Calculated properties

- rhombohedral La2MnNiO6: HSE06 hybrid DFT total spin moment 5.0 μB/formula unit